{"compound": "Fe2NbGe", "space_group": "Fm-3m", "method": "DFT-r2SCAN", "Bader volume averaged over Fe sites [Å³]": 12.1, "Bader volume averaged over Nb sites [Å³]": 13.3, "Bader volume averaged over Ge sites [Å³]": 15.3}
{"compound": "trigonal Sr₃Al₂SbO₉", "space_group": "P-3m1, No. 164", "method": "DFT-r2SCAN", "Bader volume averaged over Sr sites [Å³]": 15.0, "Bader volume averaged over Al sites [Å³]": 3.2, "Bader volume averaged over Sb sites [Å³]": 8.2, "Bader volume averaged over O sites [Å³]": 12.6}
{"compound": "orthorhombic SiTe₂", "space_group": "Ibam, No. 72", "method": "r2SCAN+rVV10", "Bader volume averaged over Si sites [Å³]": 15.6, "Bader volume averaged over Te sites [Å³]": 44.1}
{"compound": "orthorhombic intermetallic Ti₅Au", "space_group": "Cmmm, No. 65", "method": "DFT-r2SCAN", "Bader volume averaged over Au sites [Å³]": 28.8}
{"compound": "tetragonal scandium manganese rhodium silicide (Sc₂Mn₃RhSi₄)", "space_group": "P-4m2, No. 115", "method": "DFT-r2SCAN", "Bader volume averaged over Sc sites [Å³]": 11.2, "Bader volume averaged over Mn sites [Å³]": 12.6, "Bader volume averaged over Rh sites [Å³]": 19.4, "Bader volume averaged over Si sites [Å³]": 17.5}
{"compound": "orthorhombic yttrium palladium sulfide (Y₄PdS₃)", "space_group": "Cmmm, No. 65", "method": "DFT-r2SCAN", "Bader volume averaged over Y sites [Å³]": 15.4, "Bader volume averaged over Pd sites [Å³]": 31.6, "Bader volume averaged over S sites [Å³]": 27.5}
{"compound": "tetragonal intermetallic Mg₇InSn₂", "space_group": "I4/mmm, No. 139", "method": "DFT-r2SCAN", "Bader volume averaged over Mg sites [Å³]": 9.2, "Bader volume averaged over In sites [Å³]": 58.6, "Bader volume averaged over Sn sites [Å³]": 60.3}
{"compound": "tetragonal GeSe", "space_group": "I4/m, No. 87", "method": "r2SCAN+rVV10", "Bader volume averaged over Ge sites [Å³]": 21.8, "Bader volume averaged over Se sites [Å³]": 28.9}
{"compound": "tetragonal ordered YTe₀.₈Se₀.₂", "space_group": "I4/mmm, No. 139", "method": "r2SCAN+rVV10", "Bader volume averaged over Y sites [Å³]": 17.4, "Bader volume averaged over Te sites [Å³]": 39.8, "Bader volume averaged over Se sites [Å³]": 33.6}
{"compound": "LaBr3", "space_group": "Cmcm", "method": "r2SCAN+rVV10", "Bader volume averaged over La sites [Å³]": 21.0, "Bader volume averaged over Br sites [Å³]": 33.9}
{"compound": "monoclinic lanthanum yttrium scandium antimonide (LaY₂ScSb₄)", "space_group": "P2/m, No. 10", "method": "r2SCAN+rVV10", "Bader volume averaged over La sites [Å³]": 22.9, "Bader volume averaged over Y sites [Å³]": 17.0, "Bader volume averaged over Sc sites [Å³]": 13.2, "Bader volume averaged over Sb sites [Å³]": 42.1}
{"compound": "tetragonal intermetallic CaAuAl₆", "space_group": "P4/mmm, No. 123", "method": "DFT-r2SCAN", "Bader volume averaged over Ca sites [Å³]": 14.9, "Bader volume averaged over Au sites [Å³]": 37.8, "Bader volume averaged over Al sites [Å³]": 17.0}
{"compound": "monoclinic calcium gold germanide (Ca₃Au₈Ge₃)", "space_group": "C2/m, No. 12", "method": "DFT-r2SCAN", "Bader volume averaged over Ca sites [Å³]": 13.6, "Bader volume averaged over Au sites [Å³]": 23.9, "Bader volume averaged over Ge sites [Å³]": 17.3}
{"compound": "rhombohedral intermetallic Ta₂NbFe₉", "space_group": "R-3m, No. 166", "method": "DFT-r2SCAN", "Bader volume averaged over Ta sites [Å³]": 14.9, "Bader volume averaged over Nb sites [Å³]": 15.4, "Bader volume averaged over Fe sites [Å³]": 12.5}
{"compound": "tetragonal intermetallic Hf₂Ir₂Au", "space_group": "P4/mbm, No. 127", "method": "DFT-r2SCAN", "Bader volume averaged over Hf sites [Å³]": 12.4, "Bader volume averaged over Ir sites [Å³]": 21.6, "Bader volume averaged over Au sites [Å³]": 22.1}
{"compound": "monoclinic Sr₅Ca₃Mn₇FeO₂₄", "space_group": "Cm, No. 8", "method": "r2SCAN+U", "Bader volume averaged over Sr sites [Å³]": 14.5, "Bader volume averaged over Ca sites [Å³]": 11.3, "Bader volume averaged over Mn sites [Å³]": 6.5, "Bader volume averaged over Fe sites [Å³]": 6.5, "Bader volume averaged over O sites [Å³]": 11.4}
{"compound": "ZrMn6Ga6", "space_group": "Imm2", "method": "DFT-r2SCAN", "Bader volume averaged over Zr sites [Å³]": 15.6, "Bader volume averaged over Mn sites [Å³]": 13.1, "Bader volume averaged over Ga sites [Å³]": 17.1}
{"compound": "tetragonal intermetallic ThRh₂Cd", "space_group": "P4/mmm, No. 123", "method": "DFT-r2SCAN", "Bader volume averaged over Th sites [Å³]": 19.5, "Bader volume averaged over Rh sites [Å³]": 19.6, "Bader volume averaged over Cd sites [Å³]": 17.2}
{"compound": "rhombohedral intermetallic CuAu₄Al₂", "space_group": "R-3m, No. 166", "method": "DFT-r2SCAN", "Bader volume averaged over Cu sites [Å³]": 11.2, "Bader volume averaged over Au sites [Å³]": 23.0, "Bader volume averaged over Al sites [Å³]": 6.0}
{"compound": "monoclinic C₉H₁₂N₂O₅", "space_group": "C2, No. 5", "method": "r2SCAN+rVV10", "Bader volume averaged over C sites [Å³]": 7.4, "Bader volume averaged over H sites [Å³]": 4.6, "Bader volume averaged over O sites [Å³]": 17.0, "Bader volume averaged over N sites [Å³]": 13.6}
{"compound": "tetragonal hafnium nickel germanide (HfNiGe₂)", "space_group": "P4/nmm, No. 129", "method": "DFT-r2SCAN", "Bader volume averaged over Hf sites [Å³]": 13.8, "Bader volume averaged over Ni sites [Å³]": 12.3, "Bader volume averaged over Ge sites [Å³]": 18.5}
{"compound": "kappa-Hf₉Re₄B", "method": "DFT-r2SCAN", "Bader volume averaged over Hf sites [Å³]": 17.0, "Bader volume averaged over Re sites [Å³]": 22.6, "Bader volume averaged over B sites [Å³]": 18.8}
{"compound": "tetragonal titanium palladium telluride (TiPd₆Te)", "space_group": "P4/mmm, No. 123", "method": "DFT-r2SCAN", "Bader volume averaged over Ti sites [Å³]": 9.5, "Bader volume averaged over Pd sites [Å³]": 16.2, "Bader volume averaged over Te sites [Å³]": 19.8}
{"compound": "Mg9AgIn2", "space_group": "P4/mmm", "method": "DFT-r2SCAN", "Bader volume averaged over Mg sites [Å³]": 10.6, "Bader volume averaged over Ag sites [Å³]": 52.2, "Bader volume averaged over In sites [Å³]": 54.8}